First-principles data

LiRuF4 (P2_1/c) by DFT (r2SCAN) => CBM effective mass 20.00 m_e
Ca(AsF6)2 (P-4m2) by r2SCAN+rVV10 => CBM effective mass 0.85 m_e